Simulation summary

Ag$_{5}$ZnAl$_{2}$ (Pbam, #55) by r²SCAN → magnitude of C$_{Q}$(Al) 1.34 MHz, highest pure quadrupole resonance frequency of aluminum 0.377 MHz
K$_{3}$Nb$_{3}$O$_{6}$(BO$_{3}$)$_{2}$ (P-62m, #189) by r²SCAN → magnitude of C$_{Q}$(Nb) 40.4 MHz, highest pure quadrupole resonance frequency of niobium 6.72 MHz, EFG V$_{zz}$ (B) 2.41 ×10²¹ V/m², asymmetry parameter η of the B EFG tensor 0.00, magnitude of C$_{Q}$(B) 2.36 MHz, highest pure quadrupole resonance frequency of boron 1.18 MHz
EuNbO3 (Imma) by r²SCAN → magnitude of C$_{Q}$(Nb) 4.96 MHz, highest pure quadrupole resonance frequency of niobium 0.823 MHz
SrNi$_{2}$Si$_{3}$ (Cmcm, #63) by r²SCAN → magnitude of C$_{Q}$(Ni) 10.0 MHz, highest pure quadrupole resonance frequency of nickel 5.09 MHz
RbAs$_{4}$O$_{6}$I (P6/mmm, #191) by r²SCAN+rVV10 → magnitude of C$_{Q}$(As) 182 MHz, highest pure quadrupole resonance frequency of arsenic 91.1 MHz, EFG V$_{zz}$ (O) 10.3 ×10²¹ V/m², asymmetry parameter η of the O EFG tensor 0.84, magnitude of C$_{Q}$(O) 6.39 MHz, highest pure quadrupole resonance frequency of oxygen 1.73 MHz
C$_{14}$H$_{19}$ClO (P2$_{1}$/m, #11) by r²SCAN+rVV10 → magnitude of C$_{Q}$(Cl) 65.8 MHz, highest pure quadrupole resonance frequency of chlorine 32.9 MHz
La2MnFeO6 (C2/m) by r²SCAN+U → magnitude of C$_{Q}$(Mn) 26.0 MHz, highest pure quadrupole resonance frequency of manganese 7.60 MHz, EFG V$_{zz}$ (Fe) -5.12 ×10²¹ V/m², asymmetry parameter η of the Fe EFG tensor 0.34
BaBiAlSe4 (P21/m) by r²SCAN+rVV10 → magnitude of C$_{Q}$(Bi) 252 MHz, highest pure quadrupole resonance frequency of bismuth 39.9 MHz, EFG V$_{zz}$ (Al) -0.48 ×10²¹ V/m², asymmetry parameter η of the Al EFG tensor 0.07, magnitude of C$_{Q}$(Al) 1.72 MHz, highest pure quadrupole resonance frequency of aluminum 0.514 MHz
Y2Rh2Al (Immm) by r²SCAN → magnitude of C$_{Q}$(Al) 14.0 MHz, highest pure quadrupole resonance frequency of aluminum 3.96 MHz
BaGa2(P2O7)2 (P-1) by r²SCAN → magnitude of C$_{Q}$(Ga) 5.60 MHz, highest pure quadrupole resonance frequency of gallium 3.01 MHz
CaHfTiIr2 (I-4m2, tetragonal) by r²SCAN → magnitude of C$_{Q}$(Hf) 1394 MHz, highest pure quadrupole resonance frequency of hafnium 299 MHz, EFG V$_{zz}$ (Ti) 2.92 ×10²¹ V/m², asymmetry parameter η of the Ti EFG tensor 0.00, magnitude of C$_{Q}$(Ti) 17.4 MHz, highest pure quadrupole resonance frequency of titanium 3.74 MHz
KCr$_{3}$Te$_{3}$ (P6$_{3}$/m, #176) by r²SCAN → magnitude of C$_{Q}$(Cr) 9.54 MHz, highest pure quadrupole resonance frequency of chromium 5.26 MHz, EFG V$_{zz}$ (Te) -10.6 ×10²¹ V/m², asymmetry parameter η of the Te EFG tensor 0.81